Simulation summary

At the DFT (r2SCAN) level, the (010) face of orthorhombic perovskite SrPbO3 (outermost layer O, subsurface Pb, from the bulk band edges) shows a conduction band minimum below the vacuum level of 5.21 eV.

At the WC level, the (11-20) surface of MgCd2HgTe4 (R3m) (4.6 Å film) shows a conduction band minimum below the vacuum level of 3.26 eV.